AgCu2Al4 in Cmmm was studied in PET-OMat-S (machine-learned potential), where its unit cell volume equals 218.3 Å³, its number of atoms in the cell equals 14 and its volume per atom equals 15.60 Å³.
ScGaN2 in P3m1 was studied in revPBE, where its unit cell volume (4 atoms) equals 54.04 Å³.
Within PBEsol, Fe4Pt2Pd3 in C2/m is found to have a unit cell volume of 243.0 Å³ and a number of formula units Z of 2.
Ag2SbGaO4 in P-3m1 was studied in PBEsol, where its unit cell volume equals 111.5 Å³ and its number of formula units Z equals 1.
GaIn4AsSb4 in R3m was studied in PET-OMAD-S (machine-learned potential), where its unit cell volume (hexagonal axes) equals 967.7 Å³, its number of formula units Z equals 3 and its volume per atom equals 32.26 Å³.
Within RPBE, HfSnO4 in P-4m2 is found to have a unit cell volume of 72.73 Å³ and a number of atoms in the cell of 6.
HfNiAuSi2 in I-4m2 was studied in PET-OMat-S (machine-learned potential), where its unit cell volume (Z = 2) equals 152.7 Å³.
Chevrel phase Mo6FeSe8 was studied in PBE, where its unit cell volume (hexagonal axes) equals 909.6 Å³ and its number of atoms in the cell equals 45.
SrClBr in R-3m was studied in r2SCAN, where its unit cell volume (hexagonal axes) equals 562.5 Å³ and its number of formula units Z equals 6.
Within PET-OMat-S (machine-learned potential), Ca2Pt3Au in R-3m is found to have a unit cell volume (hexagonal axes) of 354.7 Å³ and a number of formula units Z of 3.
Within PBEsol, LaZn3Ga in I4mm is found to have a unit cell volume of 188.6 Å³ and a number of atoms in the cell of 10.
Within r2SCAN, GaAl2C in R-3m is found to have a unit cell volume (hexagonal axes, Z = 3) of 158.3 Å³.
Cr3Pt12Al in P4/mmm was studied in PBEsol, where its unit cell volume (16 atoms) equals 231.0 Å³ and its volume per atom equals 14.44 Å³.
Within r2SCAN+rVV10, P2O5 in Fdd2 is found to have a unit cell volume (Z = 8) of 687.1 Å³.
Bi3O4I in P4/mmm was studied in MACE-MPA-0 (machine-learned potential), where its unit cell volume equals 160.1 Å³ and its number of atoms in the cell equals 8.
Within r2SCAN+D4, WAsOF7 in P1 is found to have a unit cell volume of 147.5 Å³ and a number of formula units Z of 1.
Within WC, MgAgBi in P4/nmm is found to have a unit cell volume (6 atoms) of 140.7 Å³ and a volume per atom of 23.45 Å³.
ZrHf3Si4 in Pm was studied in PBE, where its unit cell volume equals 138.4 Å³ and its number of formula units Z equals 1.
Bi2S2Te in C2/m was studied in r2SCAN+D3(BJ), where its unit cell volume equals 288.6 Å³, its number of atoms in the cell equals 10 and its volume per atom equals 28.86 Å³.
Within SevenNet-l3i5 (machine-learned potential), Sr2PbGeO6 in Fm-3m is found to have a unit cell volume of 541.7 Å³ and a number of formula units Z of 4.
Within r2SCAN+U, Fe2O(BO3) warwickite in P2_1/c is found to have a unit cell volume (28 atoms) of 278.9 Å³ and a volume per atom of 9.960 Å³.
Within optB88-vdW, diamond-cubic Ge is found to have a unit cell volume of 195.2 Å³ and a number of atoms in the cell of 8.
HgZn3Se2Te2 in Pm was studied in PBEsol, where its unit cell volume equals 211.9 Å³ and its number of formula units Z equals 1.
Sr2MgH2O2 in I4/mmm was studied in r2SCAN, where its unit cell volume (Z = 2) equals 183.8 Å³.
ScVC2 in P6_3/mmc was studied in r2SCAN, where its unit cell volume (8 atoms) equals 84.80 Å³.
CsTlPuCl6 in Cc was studied in r2SCAN+U, where its unit cell volume equals 1168 Å³ and its number of formula units Z equals 4.
Pb2SSe in Pmn2_1 was studied in PET-OMAD-S (machine-learned potential) (remark: doubtful), where its unit cell volume (8 atoms) equals 216.8 Å³.
Within r2SCAN, Au8In in I4/mmm is found to have a unit cell volume of 322.2 Å³, a number of formula units Z of 2 and a volume per atom of 17.90 Å³.
delafossite ScCuO2 in R-3m was studied in PET-MAD-S 1.6 (machine-learned potential), where its unit cell volume (hexagonal axes) equals 152.4 Å³, its number of formula units Z equals 3 and its volume per atom equals 12.70 Å³.
Nb4WSnC4 in P-6m2 was studied in r2SCAN, where its unit cell volume (Z = 1) equals 127.9 Å³.
Within PBEsol, CaNiSi2 in Cmcm is found to have a unit cell volume of 261.9 Å³ and a number of atoms in the cell of 16.
Ni11Ge2Se4 in P4mm was studied in r2SCAN+rVV10, where its unit cell volume (17 atoms) equals 231.0 Å³ and its volume per atom equals 13.59 Å³.